r²SCAN, harmonic run on D019 Al₃La finished: first phonon band gap edge ratio from r2SCAN (upper/lower, 1 when there is no gap) = 1.13, zero-point energy (ZPE) calculated with r2SCAN = 37.5 meV per atom, vib. entropy (298 K, r2SCAN) = 115.2 J/(mol K)
DFT (r2SCAN) run on Pt₃Rb (space group Pmmn) finished: distance to the convex hull = 37 meV per atom, cohesion energy = 4.62 eV atom⁻¹, D(EF) = 0.57 per eV per atom, unrenormalised electronic heat capacity coefficient = 5.36 mJ/(mol K²), crystallographic density Dx = 10.31 g/cc, formation energy per atom including spin-orbit coupling = -0.145 eV atom⁻¹
DFT (r2SCAN) run on Ce₂N₆NdY₃ (space group C2/m) finished: distance to the convex hull = 16 meV per atom, D(EF) = 0.34 per eV per atom, unrenormalised electronic heat capacity coefficient = 9.5 mJ/(mol K²), crystallographic density Dx = 6.87 g/cc, net moment μ_net not counting the neodymium 4f electrons = 0.00 μB per formula unit
a learned potential, harmonic, on a structure that the potential relaxed and DFT didn't run on Fe2WO6 (space group Pbcn) finished: edge ratio ν_high/ν_low of the lowest-lying vibrational band gap predicted by an ML potential (1 for a gapless spectrum) = 1.03, MLIP zero-point energy E_ZPE = 70.4 meV per atom, vibrational contribution to the entropy at T = 298 K (ML potential) = 159.3 J/(mol K)
DFT (r2SCAN) run on AgPd₂Te₂ (space group C2/m) finished: distance to the convex hull = 111 meV per atom, cohesion energy = 3.32 eV atom⁻¹, D(EF) = 0.70 per eV per atom, unrenormalised electronic heat capacity coefficient = 8.20 mJ/(mol K²), crystallographic density Dx = 8.72 g/cc, formation energy per atom including spin-orbit coupling = -0.187 eV atom⁻¹
DFT (r2SCAN) run on Ni₄P₃Sc₂ (space group P6̄2m) finished: distance to the convex hull = 0.0 meV per atom, cohesion energy = 5.18 eV atom⁻¹, D(EF) = 0.42 per eV per atom, unrenormalised electronic heat capacity coefficient = 8.91 mJ/(mol K²), crystallographic density Dx = 5.95 g/cc
DFT (r2SCAN) run on YIrGa3 (space group Pm-3m) finished: distance to the convex hull = 42 meV per atom, cohesion energy = 4.69 eV atom⁻¹, D(EF) = 0.40 per eV per atom, unrenormalised electronic heat capacity coefficient = 4.70 mJ/(mol K²), crystallographic density Dx = 9.38 g/cc, formation energy per atom including spin-orbit coupling = -0.734 eV atom⁻¹
DFT (r2SCAN) run on Li13Sn5 (space group P-3m1) finished: distance to the convex hull = 0.0 meV per atom, cohesion energy = 2.48 eV atom⁻¹, D(EF) = 0.17 per eV per atom, unrenormalised electronic heat capacity coefficient = 7.2 mJ/(mol K²), crystallographic density Dx = 3.51 g/cc, formation energy per atom including spin-orbit coupling = -0.441 eV atom⁻¹; vs measured: density = 3.46 g/cm³
r²SCAN+U run on Tl2Mn2O7 (space group Fd-3m) finished: heat capacity at constant volume (50 K) = 38 J/(mol K), heat capacity at constant volume (100 K) = 85 J/(mol K), heat capacity at constant volume (200 K) = 166 J/(mol K), heat capacity at constant volume (298 K) = 211 J/(mol K), heat capacity at constant volume (600 K) = 255 J/(mol K), heat capacity at constant volume (1000 K) = 267 J/(mol K)
DFT (r2SCAN) run on GePd₂Sb (space group P2₁/c) finished: distance to the convex hull = 46 meV per atom, cohesion energy = 4.04 eV atom⁻¹, D(EF) = 0.37 per eV per atom, unrenormalised electronic heat capacity coefficient = 3.48 mJ/(mol K²), crystallographic density Dx = 9.16 g/cc, formation energy per atom including spin-orbit coupling = -0.378 eV atom⁻¹
DFT (r2SCAN) run on Al₁₂Mg₁₆Rh (space group R3m) finished: distance to the convex hull = 44 meV per atom, cohesion energy = 2.68 eV atom⁻¹, D(EF) = 0.35 per eV per atom, unrenormalised electronic heat capacity coefficient = 23.5 mJ/(mol K²), crystallographic density Dx = 2.43 g/cc
r²SCAN+rVV10, quasi-harmonic to first order, at constant pressure, with the electrons' part, if any run on Ti2Ge (space group P63/mmc) finished: heat capacity at constant pressure at room temperature (r2SCAN) = 69.9 J/(mol K)
PBEsol+DMFT run on Co₂Cu₃In₅ (space group P3m1) finished: Sommerfeld constant = 36.57 mJ/(mol K²)
r²SCAN+rVV10 run on non-crystalline Hf₀.₆₂Ta₀.₃₈O₂.₁₉ (remark: a learned potential made the glass) finished: S_vib(300 K) = 2.43 k_B per atom, ZPE = 69.7 meV per atom
DFT (r2SCAN) run on Ag₁₂Al₆Zn (space group R3̄) finished: distance to the convex hull = 32 meV per atom, cohesion energy = 3.05 eV atom⁻¹, D(EF) = 0.24 per eV per atom, unrenormalised electronic heat capacity coefficient = 10.6 mJ/(mol K²), crystallographic density Dx = 8.11 g/cc
PBEsol+DMFT run on Cr₃Ta₄ (space group P6/mmm) finished: Sommerfeld constant = 16.072 mJ/(mol K²)
DFT (r2SCAN) run on GeLaPdSn (space group Cmcm) finished: distance to the convex hull = 17 meV per atom, cohesion energy = 4.64 eV atom⁻¹, D(EF) = 0.38 per eV per atom, unrenormalised electronic heat capacity coefficient = 3.56 mJ/(mol K²), crystallographic density Dx = 7.72 g/cc, formation energy per atom including spin-orbit coupling = -0.852 eV atom⁻¹
r²SCAN+rVV10 run on BiLa₃Pt (space group Cmcm) finished: distance to the convex hull = 59 meV per atom, cohesion energy = 5.28 eV atom⁻¹, D(EF) = 0.89 per eV per atom, unrenormalised electronic heat capacity coefficient = 10.45 mJ/(mol K²), crystallographic density Dx = 8.66 g/cc, formation energy per atom including spin-orbit coupling = -0.987 eV atom⁻¹
PBEsol+DMFT run on Mo2N3 (space group Cm), (010) surface, 4.3 Å film finished: Sommerfeld constant = 5.350 mJ/(mol K²)
PBEsol+DMFT run on Hf₂N₃Ti₂ (space group C2/m) finished: Sommerfeld constant = 8.617 mJ/(mol K²)
DFT (r2SCAN) run on AsLa₅Si₂ (space group I4/mcm) finished: distance to the convex hull = 43 meV per atom, cohesion energy = 4.85 eV atom⁻¹, D(EF) = 0.67 per eV per atom, unrenormalised electronic heat capacity coefficient = 12.72 mJ/(mol K²), crystallographic density Dx = 6.06 g/cc
DFT (r2SCAN) run on Ag₂BaMnS₄ (space group I222) finished: 50 K vibrational entropy = 56.8 J/(mol K), 100 K vibrational entropy = 132.0 J/(mol K), 200 K vibrational entropy = 240.8 J/(mol K), 298 K vibrational entropy = 313.6 J/(mol K), 600 K vibrational entropy = 448.8 J/(mol K), 1000 K vibrational entropy = 549.6 J/(mol K)
DFT (r2SCAN) run on AsHf₄InN₂ (space group P6̄m2) finished: distance to the convex hull = 79 meV per atom, cohesion energy = 6.29 eV atom⁻¹, D(EF) = 0.32 per eV per atom, unrenormalised electronic heat capacity coefficient = 6.08 mJ/(mol K²), crystallographic density Dx = 12.06 g/cc, formation energy per atom including spin-orbit coupling = -1.256 eV atom⁻¹
DFT (r2SCAN) run on Ir₅Mn (space group Cmmm) finished: distance to the convex hull = 22 meV per atom, cohesion energy = 6.63 eV atom⁻¹, D(EF) = 0.74 per eV per atom, unrenormalised electronic heat capacity coefficient = 10.38 mJ/(mol K²), crystallographic density Dx = 20.05 g/cc, formation energy per atom including spin-orbit coupling = -0.163 eV atom⁻¹